Formula, Space group, Functional, Linear specific heat coefficient γ [mJ/(mol K²)]
orthorhombic In2SeMoO8, #65, PBEsol+DMFT, 1.42
cubic intermetallic ZrNi4Cu, #216, PBEsol+DMFT, 12.600